Simulation summary

We ran MACE-MPA-0 (machine-learned potential) on YLuInO2 (I4mm) and found that its volume of the unit cell is 204.2 Å³ and its number of formula units Z is 2.
When Ruddlesden-Popper Ba2SnO4 (I4/mmm) is calculated with r2SCAN meta-GGA, the volume of the unit cell is 230.6 Å³, the number of atoms in the cell is 14 and the volume per atom is 16.47 Å³.